Computed values

Crystal & Symmetry & Method & Result \\
\hline
IrCu2Zn2 & C2/c & r2SCAN & V_zz at the Cu nucleus 2.67 ×10²¹ V/m²; η of the EFG at Cu 0.79; magnitude of the Cu quadrupole coupling constant 14.2 MHz; highest-frequency Cu NQR line 7.81 MHz; V_zz at the Zn nucleus -4.86 ×10²¹ V/m²; η of the EFG at Zn 0.95 \\
Li4Zn(PO4)2 & P21/c & r2SCAN & V_zz at the Zn nucleus -1.18 ×10²¹ V/m²; η of the EFG at Zn 0.57; magnitude of the Zn quadrupole coupling constant 3.47 MHz; highest-frequency Zn NQR line 0.986 MHz \\
RuTeSe & P21/c & r2SCAN & V_zz at the Se nucleus 22.4 ×10²¹ V/m²; η of the EFG at Se 0.36 \\
Cs2AgPdCl5 & P4/mmm & r²SCAN+rVV10 & V_zz at the Cs nucleus 4.22 ×10²¹ V/m²; η of the EFG at Cs 0.24; magnitude of the Cs quadrupole coupling constant 0.350 MHz; highest-frequency Cs NQR line 0.074 MHz; V_zz at the Ag nucleus -9.52 ×10²¹ V/m²; η of the EFG at Ag 0.00 \\
Rb2HgTeSe & P21/m & r²SCAN+rVV10 & V_zz at the Te nucleus 31.9 ×10²¹ V/m²; η of the EFG at Te 0.96; V_zz at the Se nucleus 35.1 ×10²¹ V/m²; η of the EFG at Se 0.32 \\
RhPtZnIn & Pmmm & r2SCAN & V_zz at the In nucleus 4.05 ×10²¹ V/m²; η of the EFG at In 0.61; magnitude of the In quadrupole coupling constant 75.6 MHz; highest-frequency In NQR line 12.2 MHz \\
HfZr2S6 & C2/m & r²SCAN+rVV10 & V_zz at the Hf nucleus -1.96 ×10²¹ V/m²; η of the EFG at Hf 0.43; magnitude of the Hf quadrupole coupling constant 160 MHz; highest-frequency Hf NQR line 33.6 MHz; V_zz at the Zr nucleus -0.61 ×10²¹ V/m²; η of the EFG at Zr 0.01 \\
NiCu & P-3m1 & r2SCAN & V_zz at the Ni nucleus -1.38 ×10²¹ V/m²; η of the EFG at Ni 0.00; magnitude of the Ni quadrupole coupling constant 5.41 MHz; highest-frequency Ni NQR line 2.71 MHz; V_zz at the Cu nucleus -0.15 ×10²¹ V/m²; η of the EFG at Cu 0.00 \\
Mg2ZnTeO6 & R3 & r2SCAN & V_zz at the Zn nucleus 4.39 ×10²¹ V/m²; η of the EFG at Zn 0.00; magnitude of the Zn quadrupole coupling constant 12.9 MHz; highest-frequency Zn NQR line 3.88 MHz; V_zz at the Te nucleus 1.00 ×10²¹ V/m²; η of the EFG at Te 0.00 \\
TiTaMnRh & P4mm & r2SCAN & V_zz at the Rh nucleus -4.17 ×10²¹ V/m²; η of the EFG at Rh 0.00 \\
C11H15BO3 & P-1 & r²SCAN+rVV10 & V_zz at the B nucleus 3.08 ×10²¹ V/m²; η of the EFG at B 0.41; magnitude of the B quadrupole coupling constant 3.02 MHz; highest-frequency B NQR line 1.55 MHz \\
Sr2PtGe & P21/m & r2SCAN & V_zz at the Ge nucleus 3.91 ×10²¹ V/m²; magnitude of the Ge quadrupole coupling constant 18.5 MHz; highest-frequency Ge NQR line 3.04 MHz \\
Cs6NbP4 & P63mc & r²SCAN+rVV10 & V_zz at the Nb nucleus 0.71 ×10²¹ V/m²; η of the EFG at Nb 0.00; magnitude of the Nb quadrupole coupling constant 5.50 MHz; highest-frequency Nb NQR line 0.917 MHz \\
CaLa2ScSe4 & P2/m & r²SCAN+rVV10 & V_zz at the Ca nucleus 0.31 ×10²¹ V/m²; η of the EFG at Ca 0.49; magnitude of the Ca quadrupole coupling constant 0.310 MHz; highest-frequency Ca NQR line 0.065 MHz; V_zz at the Sc nucleus -0.23 ×10²¹ V/m²; η of the EFG at Sc 0.49 \\
orthorhombic CsClO4 & - & r2SCAN & V_zz at the Cs nucleus -2.91 ×10²¹ V/m²; η of the EFG at Cs 0.24; magnitude of the Cs quadrupole coupling constant 0.241 MHz; highest-frequency Cs NQR line 0.051 MHz; V_zz at the Cl nucleus -0.29 ×10²¹ V/m²; η of the EFG at Cl 0.76 \\
Ba2LaHfO6 & C2/m & r2SCAN & V_zz at the Ba nucleus -5.99 ×10²¹ V/m²; η of the EFG at Ba 0.75; magnitude of the Ba quadrupole coupling constant 34.2 MHz; highest-frequency Ba NQR line 18.6 MHz; V_zz at the La nucleus -3.57 ×10²¹ V/m²; η of the EFG at La 0.45 \\